Calculated properties

La₄AsPS₂ (space group P2/m) by r²SCAN+rVV10 => unit-cell volume 215.2 Å³, number of formula units Z 1
ThNa₂Br₆ (space group P3̄1m) by rVV10 => cell volume 295.0 Å³, number of atoms in the cell 9
Co₆Fe₃WV₂ (space group R3m) by DFT (PBE) => conventional cell volume (hexagonal axes) 411.1 Å³, number of atoms in the cell 36, volume per atom 11.42 Å³
h-BN (space group P63/mmc) by r²SCAN+rVV10 => volume of the conventional unit cell (Z = 2) 35.32 Å³